DFT results

Bi3BrO4 in No. 52 by r²SCAN => volume of the conventional unit cell 635.2 Å³, number of atoms in the cell 32
AsHg4 in No. 166 by GGA-PBE => unit cell volume (hexagonal axes, 15 atoms) 375.3 Å³
Ga8Si in No. 139 by r²SCAN => conventional cell volume 330.5 Å³, number of formula units Z 2
Er2SrTe4 in No. 166 by r2SCAN+rVV10 => unit cell volume (hexagonal axes) 723.5 Å³, number of atoms in the cell 21
B2BaFe2O7 in No. 63 by PBE+U => unit-cell volume 629.8 Å³, number of atoms in the cell 48
Pd6Au3In in R-3m by r²SCAN => volume of the unit cell (hexagonal axes, 60 atoms) 965.4 Å³
C3Pd2V4 in No. 164 by LDA => unit cell volume 93.51 Å³, number of formula units Z 1
Ge2La2OsRh in No. 115 by r²SCAN => cell volume 132.6 Å³, number of formula units Z 1
BrINa2 in No. 74 by SevenNet-l3i5 (machine-learned potential) => conventional cell volume 1002 Å³, number of formula units Z 8
Al in Fm-3m by PET-OMAD-S (machine-learned potential) => cell volume V (4 atoms) 64.72 Å³, volume per atom 16.18 Å³
Al3Co2Mn in No. 123 by r²SCAN => volume of the unit cell 72.18 Å³, number of formula units Z 1
Hg2MgTe3 in No. 36 by HSE06 => unit cell volume (Z = 4) 835.7 Å³
BaCaO6RuSr in No. 82 by SevenNet-l3i5 (machine-learned potential) => conventional cell volume (Z = 2) 292.3 Å³
CoSn4 in No. 123 by r²SCAN => volume of the conventional unit cell (5 atoms) 116.0 Å³
ScSiZn in No. 187 by PET-OMat-S (machine-learned potential) => cell volume V (3 atoms) 50.85 Å³
V3Cr2Ru in P4/mmm by PET-OMat-S (machine-learned potential) => volume of the conventional unit cell 76.52 Å³, number of atoms in the cell 6, volume per atom 12.75 Å³
GeSi in No. 44 by r²SCAN => unit cell volume 181.4 Å³, number of atoms in the cell 8
CoGaRuZr in No. 216 by HISS => conventional cell volume (Z = 4) 227.8 Å³
face-centered cubic niobium by PET-MAD-S 1.6 (machine-learned potential) => volume of the unit cell (4 atoms) 75.43 Å³
Fe4O12SeTe in No. 65 by GGA-PBEsol => unit cell volume (36 atoms) 342.4 Å³
MgPt2Ti in No. 123 by r²SCAN => volume of the unit cell (4 atoms) 61.84 Å³, volume per atom 15.46 Å³
CuTa2O6 in P-1 by r²SCAN => unit cell volume (9 atoms) 111.7 Å³
CrNaTe2 in No. 164 by r²SCAN => unit cell volume (4 atoms) 105.5 Å³
Ba2CaO6Se in No. 225 by r²SCAN => cell volume (40 atoms) 552.0 Å³, volume per atom 13.80 Å³